First-principles data

We ran r²SCAN+rVV10 shifted to the HSE06 gap on N₂S₃O (Cc) and found that its n_∞ is 2.13, its electronic dielectric constant is 4.52, its index of refraction n for 589 nm light is 2.28, its static electronic birefringence is 0.544, its optical anisotropy Δn (589 nm) is 0.728 and its Abbe's number is 7.3.